Task: estimate the PET-MAD-S 1.6 (machine-learned potential) result for tetragonal ordered Sc$_{0.2}$Al$_{0.8}$N (I4/m, no. 87).
Answer: unit cell volume 177.5 Å³, number of atoms in the cell 20 and volume per atom 8.874 Å³

Task: estimate the WC result for trigonal O$_{2}$Sr$_{3}$Te (P$\bar{3}$m1, no. 164).
Answer: cell volume V (6 atoms) 133.0 Å³

Q: What does DFT-r2SCAN give for orthorhombic Al$_{5}$Co$_{6}$Si (Cmmm, no. 65)?
A: The cell volume V (Z = 2) is 268.8 Å³.

Task: estimate the DFT-r2SCAN result for tetragonal Fe$_{3}$IrTi$_{4}$ (P4/mmm, no. 123).
Answer: unit-cell volume (8 atoms) 109.2 Å³ and volume per atom 13.65 Å³

Q: What does PET-OMAD-S (machine-learned potential) give for tetragonal HgMg$_{2}$O$_{3}$ (I4/mmm, no. 139)?
A: The unit cell volume is 137.2 Å³, the number of formula units Z is 2 and the volume per atom is 11.44 Å³.

Q: What does r2SCAN+rVV10 give for Ca2MgSnN (P4/mmm)?
A: The volume of the unit cell (5 atoms) is 104.3 Å³.

Task: estimate the r2SCAN+U result for Na2CrO3 (Fddd).
Answer: conventional cell volume (Z = 16) 990.7 Å³

Q: What does r2SCAN+rVV10 give for monoclinic Cd$_{2}$K$_{2}$Se$_{2}$Te (C2/m, no. 12)?
A: The cell volume (14 atoms) is 459.9 Å³ and the volume per atom is 32.85 Å³.